1. Mn16PdCr7O32 (P1): HSE06 unit cell volume 612.1 Å³, number of formula units Z 1
2. ordered Cs0.75Rb0.25Sr0.5Ca0.5As (Fmm2): PBEsol unit cell volume (48 atoms) 1793 Å³
3. AlB2-type MgB2 (P6/mmm): HSE06 unit cell volume 28.59 Å³, number of formula units Z 1, volume per atom 9.529 Å³
4. YZr4N4 (I4/m): r2SCAN unit cell volume 252.2 Å³, number of atoms in the cell 18, volume per atom 14.01 Å³
5. MgCdZn2O4 (P1): PBEsol unit cell volume 215.5 Å³, number of formula units Z 2, volume per atom 13.47 Å³
6. Hf2TaSn2Se10 (C2/m): r2SCAN+D3(BJ) unit cell volume (30 atoms) 765.4 Å³
7. Au4Al (I4/m): HSE06 unit cell volume (10 atoms) 169.3 Å³
8. rock-salt YSe (Fm-3m): SCAN unit cell volume 190.1 Å³, number of atoms in the cell 8
9. Au2GaSb (R3m): HISS+SOC unit cell volume (hexagonal axes) 252.4 Å³, number of atoms in the cell 12
10. Ti3Ir2NiAl3 (P-62m): PBEsol unit cell volume 130.5 Å³, number of formula units Z 1
11. BaTiO3 (P3m1): PBEsol+U unit cell volume (5 atoms) 68.37 Å³
12. Tm2SnTe (I41/amd): r2SCAN+rVV10 unit cell volume (16 atoms) 453.4 Å³
13. Ta4Nb3 (P6/mmm): HSE06 unit cell volume (Z = 1) 128.6 Å³
14. cubic BSb: MS2 unit cell volume 144.0 Å³, number of atoms in the cell 8, volume per atom 18.00 Å³
15. Co2GeO5 (C2/m): r2SCAN+U unit cell volume (16 atoms) 173.9 Å³, volume per atom 10.87 Å³
16. GaPt7 (Fm-3m): GFN1-xTB (tight binding) unit cell volume (32 atoms) 528.5 Å³